Benchmark for B1 PbS

Band gap. Calculations give 0.92 eV with GW (G0W0 from r²SCAN), 0.36 eV with PBE+D3, 0.70 eV with r²SCAN, 0.47 eV with GGA-PBE, 0.86 eV with HSE, 0.18 eV with DFT-LDA, 1.43 eV with B3PW91, 0.78 eV with G0W0 from PBE, on the r²SCAN+rVV10 structure, 1.45 eV with PBE0, 0.43 eV with OFR2, 0.77 eV with GW (G0W0 from LDA), 0.76 eV with GW (G0W0 from PBEsol), 0.20 eV with GGA-PBEsol and 0.95 eV with evGW0, on the r²SCAN+rVV10 structure. Experiment gives 0.41 eV (cubic, 298 K).

Cohesive energy. Calculations give 3.776 eV/atom with AFQMC on cohesion (with the RPA's size correction), 3.51 eV/atom with RPA, on the r²SCAN+rVV10 structure, 3.55 eV/atom with r²SCAN, 3.76 eV/atom with r²SCAN+rVV10, 3.76 eV/atom with AFQMC, 3.55 eV/atom with GGA-PBE and 3.78 eV/atom with AFQMC, on the r²SCAN+rVV10 structure. Experiment gives 574.2 kJ/mol, or 2.976 eV per atom (standard enthalpy of atomisation at 298 K), 135.9 kcal/mol, or 2.947 eV per atom (NaCl type), 137 kcal/mol, or 2.97 eV per atom and 570 kJ/mol, or 2.95 eV per atom (heats of formation).

Electronic dielectric constant. Calculations give 13.1 with HSE, 14.7 with r²SCAN+rVV10 with independent particles and r²SCAN+rVV10's gap, on the r²SCAN+rVV10 structure, 14.07 with r²SCAN, on the structure from HSE06, 13.3 with r²SCAN+rVV10 with independent particles and G0W0's gap, on the r²SCAN+rVV10 structure, 12.5 with PBE0, 13.3 with HSE06, on the structure from r²SCAN+rVV10, 14.4 with r²SCAN+D3, 14 with r²SCAN, 13.7 with r²SCAN+rVV10 shifted to the HSE06 gap, 13.7 with r²SCAN+rVV10 with independent particles and HSE06's gap, on the r²SCAN+rVV10 structure, 14.6 with HSEsol, 14.3 with HSE06+D3, 14.4 with r²SCAN, on the r²SCAN+rVV10 structure and 15.8 with GGA-PBE. Experiment gives 17.9 (298 K).